First-principles data

chalcopyrite ZnGeP2 (110) (I-42d), 3.9 Å thick layer by PBE => conduction band minimum below the vacuum level 4.39 eV [experimental value: ZnGeP2 (I-42d): surface electron affinity = 3.58 eV]